Calculated properties

formula, symmetry, theory, remark, result
La₃FeSb₆, Cmme, DFT-r2SCAN, -, total magnetic moment 0.00 μB per formula unit
RbTlS₃, P2₁, r2SCAN+rVV10, -, magnetic moment 0.00 μB per formula unit
CaAgP, P-62m, DFT-r2SCAN, -, total spin moment per formula unit 0.00 μB
TmPt₄Hg, F4̄3m, DFT-r2SCAN, 4f moments left out, total spin moment per formula unit 0.00 μB
magnesium thioaluminate, I4̄, HSEsol, -, total magnetic moment 0.00 μB per formula unit
Cs₂(NO₃)(N₃), P2₁, r2SCAN+rVV10, -, magnetic moment per formula unit 0.00 μB
Pa₂Co₆C, Fm3̄m, DFT-r2SCAN, -, magnetic moment per formula unit 0.00 μB
Rb2NpBr4Cl2, C2/m, r2SCAN+U, -, total spin moment 0.00 μB/formula unit
VMoBr₆, P4₂/m, r2SCAN+U+rVV10, -, total spin moment 0.00 μB per formula unit
SiAsH, P3m1, DFT-r2SCAN, -, total spin moment 0.00 μB per formula unit
MgScTe₂, R3m, DFT-r2SCAN, the magnetic order is undecided, net moment 0.93 μB/formula unit
V₅MnFe₄, P4/mmm, DFT-r2SCAN, doubtful; another spin order may be lower, net moment 3.37 μB/formula unit
PbLa₂Bi₉O₂Se₇, Cm, DFT-r2SCAN, -, total magnetic moment 0.00 μB per formula unit
ZnSb₂Te₄, P3̄m1, HSEsol, -, total magnetic moment 0.00 μB per formula unit
Ta₃SiB₄, Pmmm, DFT-PBE, -, total magnetic moment 0.00 μB/formula unit
Sr₂CoRuO₆, C2/m, r2SCAN+U, -, total magnetic moment 0.00 μB per formula unit
Ta₄WC₄, I4/m, DFT-r2SCAN, -, net moment 0.00 μB/formula unit
K₄CoMo₄O₁₅, P1̄, r2SCAN+U, -, net moment per formula unit 0.00 μB
CuFe2O2Cl4, P42/m, r2SCAN+rVV10, -, total spin moment 0.00 μB/formula unit
Cu₃CdO₄, Pm3̄n, r2SCAN+U, -, total magnetic moment 0.00 μB per formula unit
AcPd2Si2, C2/c, DFT-r2SCAN, -, net magnetic moment 0.00 μB/formula unit
SnV₄O₁₂, C2/c, r2SCAN+rVV10, -, total magnetic moment 0.00 μB per formula unit
Ru₃Ga, Fm3̄m, DFT-HSE06, another spin order may be lower, total spin moment per formula unit 2.94 μB
trirutile cobalt(II) antimonate, -, r2SCAN+U, -, net magnetic moment 0.00 μB per formula unit